Computed values

| Formula | Symmetry | Theory | Result |
|---|---|---|---|
| CsCuHfSe3 | #63 | DFT-r2SCAN | cell volume (Z = 4) 642.0 Å³; volume per atom 26.75 Å³ |
| BiInNa2Te4 | #166 | r2SCAN+rVV10 | conventional cell volume (hexagonal axes, Z = 3) 742.6 Å³ |